Formula; Symmetry; Functional; Energy above hull (E_hull) [meV atom⁻¹]; Cohesive energy of the solid [eV/atom]; DOS at the Fermi level [per eV per atom]; Unenhanced Sommerfeld coefficient γ [mJ/(mol K²)]; Density ρ [g/cc]
MnNi4Zn; P-1, #2; r2SCAN; 94; 4.01; 0.68; 9.66; 8.63
Nb2MoGe6; C222, #21; r2SCAN; 36; 4.87; 0.29; 6.21; 8.38